DFT results

PaHSeBr [R3m] was studied in r2SCAN+rVV10, where its resistivity times mean free path along worst axis equals 248 ×10⁻¹⁶ Ω m² and its spin polarisation of current equals 100 %.
YScIn2N4 [C2/m] was studied in r²SCAN, where its calculated band gap equals 2.35 eV.
Within r²SCAN, Hg2PaF6 [P-31m] is found to have a states at the Fermi level of 0.071 per eV per atom.
Within r²SCAN, AuF4 [Fdd2] is found to have an isochoric specific heat at 298 K of 0.382 J/(g K).
Pm-3m LaMg(110) on F-43m ScAuSn(110) was studied in r2SCAN+rVV10, where its shortest distance across equals 2.71 Å and its interface dipole equals -0.86 eV.
TbVO3 [Pnma] was studied in r2SCAN+U (remark: without LO-TO splitting), where its highest zone-center phonon equals 665 cm-1.
the orthorhombic Ru2Si (001)/hexagonal silicon nitride (10-10) interface was studied in r2SCAN+rVV10 (remark: this method failed a lab check: work of separation), where its work of separation equals 2.54 J/m².
Within r²SCAN, Ti2ZnGe3 [Amm2] is found to have a density of states within about 0.2 eV of the Fermi level of 0.476 states/eV per atom.